## Na4SnSe4 in #114
HSE06 results
computed VBM–CBM gap: 2.47 eV
experiment: Na4SnSe4 (tetragonal): band gap 2.17 eV (single crystal)